First-principles data

Calculations on MnCo2Sn3 (Cmmm) with r2SCAN meta-GGA yield a volume of the conventional unit cell of 214.4 Å³ and a number of formula units Z of 2.

Calculations on NiPd2Co2 (I4mm) with r2SCAN meta-GGA yield a volume of the conventional unit cell (10 atoms) of 124.9 Å³.

Calculations on t-selenium with DFT-LDA (remark: doubtful: it relaxed to a cell whose proportions differ from the given one's by over 8%) yield a volume of the conventional unit cell of 68.46 Å³ and a number of atoms in the cell of 3.

Calculations on Pd3IrGe4 (Pm) with SevenNet-l3i5 (machine-learned potential) yield a volume of the conventional unit cell of 132.2 Å³ and a number of atoms in the cell of 8.

With MACE-MPA-0 (machine-learned potential), we obtain for MnVAs (P4/nmm) a volume of the conventional unit cell of 81.17 Å³ and a number of formula units Z of 2.

Calculations on Rh4Lu5La (P4/mmm) with r2SCAN meta-GGA yield a volume of the conventional unit cell of 214.1 Å³ and a number of formula units Z of 1.

Calculations on Hf2Al3YN4 (Cm) with rVV10 yield a volume of the conventional unit cell of 267.5 Å³ and a number of formula units Z of 2.

With DFT (PBEsol), we obtain for PtNiZn2Y2Ge4 (C222) a volume of the conventional unit cell of 340.0 Å³ and a number of atoms in the cell of 20.

Calculations on HfTaC2 (R3m) with HSE06 hybrid DFT yield a volume of the conventional unit cell (hexagonal axes, Z = 3) of 143.7 Å³.

With DFT (PBEsol), we obtain for Cd3Mg2S2Se3 (Cm) a volume of the conventional unit cell of 516.4 Å³, a number of formula units Z of 2 and a volume per atom of 25.82 Å³.

Calculations on HgBa2AsSb (P21/m) with BLYP yield a volume of the conventional unit cell of 405.4 Å³, a number of formula units Z of 2 and a volume per atom of 40.54 Å³.

Calculations on Pb8Sn2S8TeSe (Amm2) with DFT (PBEsol) yield a volume of the conventional unit cell of 1054 Å³ and a number of atoms in the cell of 40.

With optPBE-vdW, we obtain for MoLuO4Cl (P-1) a volume of the conventional unit cell (14 atoms) of 240.9 Å³ and a volume per atom of 17.21 Å³.

With r2SCAN meta-GGA, we obtain for CoGdGe3 (Fmm2) a volume of the conventional unit cell of 352.2 Å³, a number of atoms in the cell of 20 and a volume per atom of 17.61 Å³.

Calculations on Cu3RuMg4 (P4/mmm) with BEEF-vdW yield a volume of the conventional unit cell of 127.5 Å³ and a number of formula units Z of 1.

Calculations on RuAsSe (P21/c) with PET-OMAD-S (machine-learned potential) yield a volume of the conventional unit cell of 207.7 Å³, a number of atoms in the cell of 12 and a volume per atom of 17.31 Å³.

Calculations on AgCaAs (P63/mmc) with DFT (PBEsol) yield a volume of the conventional unit cell (Z = 2) of 130.4 Å³ and a volume per atom of 21.74 Å³.

Calculations on Sn7STe6 (R-3m) with r2SCAN meta-GGA yield a volume of the conventional unit cell (hexagonal axes) of 1305 Å³ and a number of formula units Z of 3.

Calculations on ScYO3 (R-3) with PET-MAD-S 1.6 (machine-learned potential) yield a volume of the conventional unit cell (hexagonal axes) of 391.3 Å³ and a number of atoms in the cell of 30.

With PET-OMat-S (machine-learned potential), we obtain for VTiO4 (Pmc21) a volume of the conventional unit cell of 201.7 Å³ and a number of formula units Z of 2.

Calculations on CrBrF2 (I41/amd) with r2SCAN+U yield a volume of the conventional unit cell of 624.6 Å³, a number of atoms in the cell of 32 and a volume per atom of 19.52 Å³.

With HSE06 hybrid DFT, we obtain for PtLiNa3O4 (Cm) a volume of the conventional unit cell (18 atoms) of 235.3 Å³ and a volume per atom of 13.07 Å³.

Calculations on cesium silver indium chloride double perovskite (Fm-3m) with DFT (PBEsol) yield a volume of the conventional unit cell (Z = 4) of 1119 Å³.

Calculations on OsBaAsO6 (P312) with MACE-MPA-0 (machine-learned potential) (remark: not the ground state) yield a volume of the conventional unit cell of 135.9 Å³ and a number of atoms in the cell of 9.

Calculations on TaTl3Se2 (P-6m2) with r2SCAN+rVV10 yield a volume of the conventional unit cell of 148.3 Å³, a number of formula units Z of 1 and a volume per atom of 24.71 Å³.

Calculations on PtRh2Ir (I-4m2) with HSEsol yield a volume of the conventional unit cell of 109.4 Å³ and a number of formula units Z of 2.

Calculations on LaMoO4 (I41/a) with PET-OMat-S (machine-learned potential) yield a volume of the conventional unit cell (24 atoms) of 348.9 Å³.

Calculations on MgAu2GeS3Se (Cm) with HSE06 hybrid DFT yield a volume of the conventional unit cell (Z = 2) of 370.7 Å³.

Calculations on CuP2 (P21/c) with DFT (PBE) yield a volume of the conventional unit cell (Z = 4) of 195.8 Å³.

Calculations on lutetium tantalate (P-4m2) with MACE-MPA-0+D3(BJ) (machine-learned potential) yield a volume of the conventional unit cell of 65.58 Å³ and a number of formula units Z of 1.

With WC, we obtain for gamma-triphosphorus pentanitride (Imm2) a volume of the conventional unit cell of 150.4 Å³ and a number of atoms in the cell of 16.

With r2SCAN+rVV10, we obtain for YMgSc4Se8 (R3m) a volume of the conventional unit cell (hexagonal axes) of 1073 Å³ and a number of atoms in the cell of 42.